First-principles data

At the DFT (r2SCAN) level, Sr2GaTaO6 (strontium gallium tantalate) in I4/m, #87 shows a lattice thermal conductivity in its best direction at 300 K by the Boltzmann equation in r2SCAN of 4.96 W/(m K), a free path beyond which half of the heat is carried at 300 K by the Boltzmann equation in r2SCAN of 3.1 nm, a mean lattice thermal conductivity with one isotope of each element at 300 K by the Boltzmann equation in r2SCAN of 4.32 W/(m K) and a share of the heat-carrying phonons' scattering that is by four-phonon collisions at 300 K by the Boltzmann equation in r2SCAN of 17 %.
At the DFT (r2SCAN) level, B2HfO6Sr in R-3, #148 (temperature: 300) shows a lattice thermal conductivity in its best direction at 300 K by the Boltzmann equation in r2SCAN of 5.80 W/(m K), a lattice thermal conductivity in its worst direction at 300 K by the Boltzmann equation in r2SCAN of 3.83 W/(m K), a ratio of the best direction's lattice thermal conductivity to the worst's at 300 K by the Boltzmann equation in r2SCAN of 1.52, a mean lattice thermal conductivity with one isotope of each element at 300 K by the Boltzmann equation in r2SCAN of 5.21 W/(m K), a mean width of the phonons, as a share of their frequency, in r2SCAN at 300 K of 2.0 % and a free path beyond which half of the heat is carried at 300 K by the Boltzmann equation in r2SCAN of 24.1 nm.
At the DFT (r2SCAN) level, Ce3Nd2O9 in I-4m2, #119 shows a lattice thermal conductivity in its best direction at 300 K by the Boltzmann equation in r2SCAN of 7.23 W/(m K), a free path beyond which half of the heat is carried at 300 K by the Boltzmann equation in r2SCAN of 24.8 nm, a mean lattice thermal conductivity with one isotope of each element at 300 K by the Boltzmann equation in r2SCAN of 6.10 W/(m K) and a share of the heat-carrying phonons' scattering that is by four-phonon collisions at 300 K by the Boltzmann equation in r2SCAN of 5 %.
According to DFT (r2SCAN), BaCu2SnS4 (copper barium tin sulfide) in P3121, #152 has a lattice thermal conductivity in its best direction at 300 K by the Boltzmann equation in r2SCAN of 1.88 W/(m K), a free path beyond which half of the heat is carried at 300 K by the Boltzmann equation in r2SCAN of 70.4 nm, a mean lattice thermal conductivity with one isotope of each element at 300 K by the Boltzmann equation in r2SCAN of 1.85 W/(m K) and a share of the heat-carrying phonons' scattering that is by four-phonon collisions at 300 K by the Boltzmann equation in r2SCAN of 8 %.